Formula; Space group; Method; Result
HfBeSi; P63/mmc; r²SCAN; "N(EF) including spin-orbit coupling 0.10 per eV per atom; cohesion energy calculated with SO coupling 5.51 eV/atom"
Ir2ZnIn4; R-3m; r²SCAN; N(EF) including spin-orbit coupling 0.42 per eV per atom
Au4In2Ge; P-1; r²SCAN; N(EF) including spin-orbit coupling 0.34 per eV per atom
Au14SbAs; Amm2; r²SCAN; N(EF) including spin-orbit coupling 0.28 per eV per atom
Ca8IrPd2; Cm; r²SCAN; N(EF) including spin-orbit coupling 0.54 per eV per atom
Pt4Ga3Al; R3; r²SCAN; N(EF) including spin-orbit coupling 0.20 per eV per atom
Mg4Au5Ga; P4/mmm; r²SCAN; N(EF) including spin-orbit coupling 0.30 per eV per atom
Ba2Ca3Pt4; P21/c; r²SCAN; N(EF) including spin-orbit coupling 0.37 per eV per atom
Sr2Au3Ga5; Ibam; r²SCAN; N(EF) including spin-orbit coupling 0.36 per eV per atom
Fe2NiPt9; P4/mmm; r²SCAN; "N(EF) including spin-orbit coupling 0.76 per eV per atom; cohesion energy calculated with SO coupling 5.22 eV/atom"
YbCu4Cd; F-43m; r²SCAN; N(EF) including spin-orbit coupling 0.89 per eV per atom
InBi; I4/m; r2SCAN+rVV10; N(EF) including spin-orbit coupling 0.49 per eV per atom